Calculated properties

formula & space group & theory & result \\
\hline
NaSe (sodium diselenide) & P-6m2, No. 187 & r²SCAN & conventional cell volume 104.0 Å³; number of atoms in the cell 4; volume per atom 26.01 Å³ \\
GeC$_5$Si$_2$ & Cm, No. 8 & SevenNet-l3i5 (machine-learned potential) & conventional cell volume 155.6 Å³; number of atoms in the cell 16 \\
cubic zirconium nitride & - & r²SCAN & conventional cell volume 96.55 Å³; number of atoms in the cell 8; volume per atom 12.07 Å³ \\
ZrPtPdZn & Imm2, No. 44 & PET-OMat-S (machine-learned potential) & conventional cell volume 134.3 Å³; number of atoms in the cell 8 \\
HfZr$_3$ & P-6m2, No. 187 & GGA-PBEsol & conventional cell volume 89.10 Å³; number of formula units Z 1 \\
LiAuF$_6$ (lithium hexafluoroaurate) & R-3c, No. 167 & r²SCAN & conventional cell volume (hexagonal axes, 48 atoms) 605.3 Å³ \\
MgV$_3$Si$_2$O$_8$ & R-3m, No. 166 & r²SCAN & conventional cell volume (hexagonal axes) 409.5 Å³; number of atoms in the cell 42 \\
orthorhombic cadmium stannate & - & r2SCAN+rVV10 & conventional cell volume 175.7 Å³; number of formula units Z 2 \\
AgCu$_5$Sn$_2$ & Pm, No. 6 & LDA & conventional cell volume (8 atoms) 113.3 Å³ \\
HfWC$_2$ & R-3m, No. 166 & GGA-PBEsol & conventional cell volume (hexagonal axes, Z = 3) 132.8 Å³ \\
SiCO$_4$ & P2, No. 3 & SevenNet-0 (machine-learned potential) & conventional cell volume 178.6 Å³; number of atoms in the cell 18 \\
GeSnO$_4$ & Pmmm, No. 47 & PET-MAD-S 1.6 (machine-learned potential) & conventional cell volume 129.4 Å³; number of formula units Z 2 \\
V$_2$Ni$_5$Pd & I4/mmm, No. 139 & r2SCAN+rVV10 & conventional cell volume 184.4 Å³; number of formula units Z 2 \\
CoO$_2$ (cobalt dioxide) & R-3m, No. 166 & r2SCAN+D3(BJ) & conventional cell volume (hexagonal axes, Z = 3) 88.02 Å³; volume per atom 9.780 Å³ \\
Ba$_2$ZrTiO$_6$ & Amm2, No. 38 & GGA-PBE & conventional cell volume 282.8 Å³; number of atoms in the cell 20; volume per atom 14.14 Å³ \\
SrAlSiH & P3m1, No. 156 & r2SCAN+rVV10 & conventional cell volume 75.78 Å³; number of atoms in the cell 4 \\
PdNi$_6$ & R-3m, No. 166 & EAM (force field) & conventional cell volume (hexagonal axes, Z = 3) 243.6 Å³; volume per atom 11.60 Å³ \\
CrWN$_2$ & Pmm2, No. 25 & GGA-PBE & conventional cell volume 37.44 Å³; number of formula units Z 1 \\
LiVNCl & P-6m2, No. 187 & PBE+D3(BJ) & conventional cell volume 90.42 Å³; number of formula units Z 2 \\
CdZnV$_2$S$_7$ & C2, No. 5 & GGA-PBE & conventional cell volume (Z = 2) 529.1 Å³; volume per atom 24.05 Å³ \\
HfFe$_2$ & Fd-3m, No. 227 & revPBE & conventional cell volume 351.5 Å³; number of formula units Z 8 \\
HfTaN2 & P-6m2 & WC & conventional cell volume 43.82 Å³; number of formula units Z 1; volume per atom 10.95 Å³ \\
ZrSi$_2$ (zirconium disilicide) & P6$_2$22, No. 180 & WC & conventional cell volume 148.1 Å³; number of atoms in the cell 9 \\
YNiBiO & P4/nmm & r²SCAN & conventional cell volume (Z = 2) 151.5 Å³ \\